Calculated properties

At the DFT-LDA level, CsCaP (P4/nmm) shows a theoretical E_gap of 1.4 eV.